Calculated properties

Within r²SCAN, Ba7CaFeY (R-3m) is found to have a cell volume (hexagonal axes, 60 atoms) of 3249 Å³.